Simulation summary

formula  symmetry  theory  result
orthorhombic NiAsP  Pmn2₁  r²SCAN  imaginary part of the interband dielectric function at 0.5 eV 14; imaginary part of the interband dielectric function at 0.75 eV 12; imaginary part of the interband dielectric function at 1 eV 13; imaginary part of the interband dielectric function at 1.25 eV 23; imaginary part of the interband dielectric function at 1.5 eV 24; imaginary part of the interband dielectric function at 2 eV 31
cubic barium yttrium rhodium oxide Ba₂YRhO₆  Fm3̄m  r²SCAN  imaginary part of the interband dielectric function at 3 eV 0.47; imaginary part of the interband dielectric function at 5 eV 5.6
rhombohedral intermetallic Sc₄Ni₂RuIn  R3̄m  r²SCAN  imaginary part of the interband dielectric function at 3 eV 12; imaginary part of the interband dielectric function at 5 eV 10
hexagonal magnesium tantalum sulfide MgTa₃S₆  P6₃22  r²SCAN  imaginary part of the interband dielectric function at 3 eV 9.5; imaginary part of the interband dielectric function at 5 eV 8.0
orthorhombic titanium tantalum boride TiTaB₄  Immm  r²SCAN  imaginary part of the interband dielectric function at 3 eV 13; imaginary part of the interband dielectric function at 5 eV 8.6
MoCrMn4  F-43m  r²SCAN  imaginary part of the interband dielectric function at 0.5 eV 71; imaginary part of the interband dielectric function at 0.75 eV 52; imaginary part of the interband dielectric function at 1 eV 43; imaginary part of the interband dielectric function at 1.25 eV 38; imaginary part of the interband dielectric function at 1.5 eV 33; imaginary part of the interband dielectric function at 2 eV 28
tetragonal intermetallic Ti₄VRh₃  I4/mmm  r²SCAN  imaginary part of the interband dielectric function at 3 eV 15; imaginary part of the interband dielectric function at 5 eV 12
orthorhombic intermetallic PrNiGa  Pnma  r²SCAN  imaginary part of the interband dielectric function at 3 eV 14; imaginary part of the interband dielectric function at 5 eV 7.7
rhombohedral intermetallic La₃Cu₂Ga₇  R3̄m  r²SCAN  imaginary part of the interband dielectric function at 0.5 eV 42; imaginary part of the interband dielectric function at 0.75 eV 36; imaginary part of the interband dielectric function at 1 eV 44; imaginary part of the interband dielectric function at 1.25 eV 46; imaginary part of the interband dielectric function at 1.5 eV 42; imaginary part of the interband dielectric function at 2 eV 31
hexagonal lanthanum platinum phosphide LaPtP  P6₃/mmc  r²SCAN  imaginary part of the interband dielectric function at 3 eV 12; imaginary part of the interband dielectric function at 5 eV 8.5
hexagonal intermetallic ThPdIn  P6̄2m  r²SCAN  imaginary part of the interband dielectric function at 0.5 eV 33; imaginary part of the interband dielectric function at 0.75 eV 35; imaginary part of the interband dielectric function at 1 eV 40; imaginary part of the interband dielectric function at 1.25 eV 38; imaginary part of the interband dielectric function at 1.5 eV 30; imaginary part of the interband dielectric function at 2 eV 27
hexagonal ordered GdBeGe₀.₅Si₀.₅  P6̄m2  r²SCAN  imaginary part of the interband dielectric function at 0.5 eV 1.5; imaginary part of the interband dielectric function at 0.75 eV 1.5; imaginary part of the interband dielectric function at 1 eV 3.9; imaginary part of the interband dielectric function at 1.25 eV 9.0; imaginary part of the interband dielectric function at 1.5 eV 16; imaginary part of the interband dielectric function at 2 eV 18
rhombohedral intermetallic AgAuZn₆  R3̄  r²SCAN  imaginary part of the interband dielectric function at 0.5 eV 49; imaginary part of the interband dielectric function at 0.75 eV 37; imaginary part of the interband dielectric function at 1 eV 36; imaginary part of the interband dielectric function at 1.25 eV 27; imaginary part of the interband dielectric function at 1.5 eV 34; imaginary part of the interband dielectric function at 2 eV 28
tetragonal intermetallic Ba₂Pd₄ZnSn₃  P4̄m2  r²SCAN  imaginary part of the interband dielectric function at 3 eV 6.3; imaginary part of the interband dielectric function at 5 eV 5.4
monoclinic scandium aluminum germanide Sc₂AlGe₂  C2/m  r²SCAN  imaginary part of the interband dielectric function at 3 eV 15; imaginary part of the interband dielectric function at 5 eV 12
monoclinic intermetallic Sc₃Ag₄Al₂  C2/m  r²SCAN  imaginary part of the interband dielectric function at 0.5 eV 82; imaginary part of the interband dielectric function at 0.75 eV 45; imaginary part of the interband dielectric function at 1 eV 34; imaginary part of the interband dielectric function at 1.25 eV 25; imaginary part of the interband dielectric function at 1.5 eV 19; imaginary part of the interband dielectric function at 2 eV 12
Nb6Mo5Cu  Immm  r²SCAN  imaginary part of the interband dielectric function at 3 eV 21; imaginary part of the interband dielectric function at 5 eV 16
tetragonal calcium zirconium antimonide CaZrSb  P4/nmm  r2SCAN+rVV10  imaginary part of the interband dielectric function at 3 eV 14; imaginary part of the interband dielectric function at 5 eV 8.1
orthorhombic hafnium zirconium tin nitride Hf₂ZrSnN  Cmcm  r²SCAN  imaginary part of the interband dielectric function at 0.5 eV 51; imaginary part of the interband dielectric function at 0.75 eV 35; imaginary part of the interband dielectric function at 1 eV 30; imaginary part of the interband dielectric function at 1.25 eV 26; imaginary part of the interband dielectric function at 1.5 eV 21; imaginary part of the interband dielectric function at 2 eV 16
orthorhombic intermetallic YMg₇Ni₅  Imm2  r²SCAN  imaginary part of the interband dielectric function at 0.5 eV 104; imaginary part of the interband dielectric function at 0.75 eV 54; imaginary part of the interband dielectric function at 1 eV 32; imaginary part of the interband dielectric function at 1.25 eV 26; imaginary part of the interband dielectric function at 1.5 eV 22; imaginary part of the interband dielectric function at 2 eV 15
Mg5Rh6In  Immm  r²SCAN  imaginary part of the interband dielectric function at 0.5 eV 34; imaginary part of the interband dielectric function at 0.75 eV 19; imaginary part of the interband dielectric function at 1 eV 12; imaginary part of the interband dielectric function at 1.25 eV 9.7; imaginary part of the interband dielectric function at 1.5 eV 11; imaginary part of the interband dielectric function at 2 eV 13
SrNiAsH  P4/nmm  r²SCAN  imaginary part of the interband dielectric function at 3 eV 3.8; imaginary part of the interband dielectric function at 5 eV 5.1
orthorhombic intermetallic Sr₃Ag₂Al₉  Immm  r²SCAN  imaginary part of the interband dielectric function at 3 eV 16; imaginary part of the interband dielectric function at 5 eV 3.9
monoclinic strontium calcium scandium selenide SrCa₂ScSe₄  P2/m  r2SCAN+rVV10  imaginary part of the interband dielectric function at 0.5 eV 0.41; imaginary part of the interband dielectric function at 0.75 eV 0.25; imaginary part of the interband dielectric function at 1 eV 0.53; imaginary part of the interband dielectric function at 1.25 eV 3.0; imaginary part of the interband dielectric function at 1.5 eV 1.8; imaginary part of the interband dielectric function at 2 eV 0.92
orthorhombic barium platinum germanide BaPtGe  Pnma  r²SCAN  imaginary part of the interband dielectric function at 0.5 eV 24; imaginary part of the interband dielectric function at 0.75 eV 27; imaginary part of the interband dielectric function at 1 eV 30; imaginary part of the interband dielectric function at 1.25 eV 34; imaginary part of the interband dielectric function at 1.5 eV 20; imaginary part of the interband dielectric function at 2 eV 13
rhombohedral intermetallic LaPt₂In  R3̄m  r²SCAN  imaginary part of the interband dielectric function at 3 eV 12; imaginary part of the interband dielectric function at 5 eV 7.2
tetragonal silver zinc gallium sulfide Ag₂ZnGaS₄  I4̄  r²SCAN  imaginary part of the interband dielectric function at 0.5 eV 14; imaginary part of the interband dielectric function at 0.75 eV 4.9; imaginary part of the interband dielectric function at 1 eV 4.4; imaginary part of the interband dielectric function at 1.25 eV 3.7; imaginary part of the interband dielectric function at 1.5 eV 1.4; imaginary part of the interband dielectric function at 2 eV 0.81
V6Mo5Sn  Immm  r²SCAN  imaginary part of the interband dielectric function at 0.5 eV 98; imaginary part of the interband dielectric function at 0.75 eV 80; imaginary part of the interband dielectric function at 1 eV 62; imaginary part of the interband dielectric function at 1.25 eV 51; imaginary part of the interband dielectric function at 1.5 eV 44; imaginary part of the interband dielectric function at 2 eV 29
Hf2CoZn  P4/mmm  r²SCAN  imaginary part of the interband dielectric function at 3 eV 14; imaginary part of the interband dielectric function at 5 eV 9.3
hexagonal hafnium osmium germanide HfOsGe  P6̄2m  r²SCAN  imaginary part of the interband dielectric function at 0.5 eV 20; imaginary part of the interband dielectric function at 0.75 eV 30; imaginary part of the interband dielectric function at 1 eV 23; imaginary part of the interband dielectric function at 1.25 eV 18; imaginary part of the interband dielectric function at 1.5 eV 16; imaginary part of the interband dielectric function at 2 eV 11
rhombohedral scandium gold selenide Sc₂AuSe  R3̄m  r²SCAN  imaginary part of the interband dielectric function at 3 eV 7.1; imaginary part of the interband dielectric function at 5 eV 7.2
Zr6ZnAs2  P-62m  r²SCAN  imaginary part of the interband dielectric function at 0.5 eV 46; imaginary part of the interband dielectric function at 0.75 eV 21; imaginary part of the interband dielectric function at 1 eV 23; imaginary part of the interband dielectric function at 1.25 eV 29; imaginary part of the interband dielectric function at 1.5 eV 31; imaginary part of the interband dielectric function at 2 eV 23